First-principles data

When hexagonal GeRuTi (No. 194) is calculated with r2SCAN meta-GGA, the Drude plasma energy (mean over directions) is 5.495 eV, the Drude plasma energy (in the basal plane) is 4.803 eV, the Drude plasma energy (along c) is 6.666 eV, the resistivity times mean free path, ρλ (mean over directions) is 8.868 10⁻¹⁶ Ω m², the resistivity times mean free path, ρλ (in the basal plane) is 11.99 10⁻¹⁶ Ω m² and the resistivity times mean free path, ρλ (along c) is 5.832 10⁻¹⁶ Ω m².
When rhombohedral Ge2LaRu (No. 166) (at the lattice parameters of LaNiGe2) is calculated with DFT (PBEsol) (remark: doubtful), the Drude plasma energy (mean over directions) is 4.284 eV, the Drude plasma energy (in the basal plane) is 5.001 eV and the Drude plasma energy (along c) is 2.243 eV.